First-principles data

alpha′-Ga₂S₃ [Cc, No. 9], S(Ga) defect, Wyck. 4a, frac. coords. 0 0.07 0, most defect-favoring growth limit by r²SCAN with HSE06 band edges (remark: further charges may be stable) → defect formation energy with E_F halfway between the VBM and CBM 1.52 eV
YBiSe₃ [P2₁/m, No. 11], Seᵢ defect, under the most favorable growth conditions for the defect by r²SCAN+rVV10 with HSE06 band edges (remark: further charges may be stable) → defect formation energy with E_F halfway between the VBM and CBM 1.24 eV
TeSe₅ [C2, No. 5], V(Te) defect, under the most favorable growth conditions for the defect by r²SCAN+rVV10 with HSE06 band edges (remark: further charges may be stable; From another starting structure this defect rearranged the whole cell, so a lower form exists, its energies are upper limits, and its levels may be wrong) → defect formation energy with E_F halfway between the VBM and CBM 0.95 eV
NaBH4 [P42/nmc], interstitial Cu, in the growth that favours it most by r²SCAN with HSE06 band edges (remark: further charges may be stable) → defect formation energy with E_F halfway between the VBM and CBM 1.70 eV
Zr₂Pt₂GaSb [I4̄2d, No. 122], V(Pt) defect, under the most favorable growth conditions for the defect by r²SCAN with HSE06 band edges → defect formation energy with E_F halfway between the VBM and CBM 1.59 eV
SrTeSe2 [Pm], O on Se's site, site 2c at -0.01 0.25 0.65, in the growth that favours it most by r²SCAN+rVV10 with HSE06 band edges (remark: further charges may be stable) → defect formation energy with E_F halfway between the VBM and CBM 1.17 eV
Cd₃SiO₅ [P4/nmm, No. 129], V(Si) defect, under the most favorable growth conditions for the defect by r²SCAN with HSE06 band edges (remark: further charges may be stable) → defect formation energy with E_F halfway between the VBM and CBM 4.84 eV
SrCa2Te3 [Immm], I on Te's site, site 4j at 0.5 0 0.17, in the growth that favours it most by r²SCAN+rVV10 with HSE06 band edges (remark: further charges may be stable) → defect formation energy with E_F halfway between the VBM and CBM -1.02 eV